Simulation summary

Calculations on TiAu6Zn (P4/mmm, tetragonal) with PBEsol yield a unit cell volume (Z = 1) of 132.6 Å³. Calculations on Sr3Ag13In2 (Cmmm, orthorhombic) with r2SCAN yield a unit cell volume (36 atoms) of 806.0 Å³ and a volume per atom of 22.39 Å³.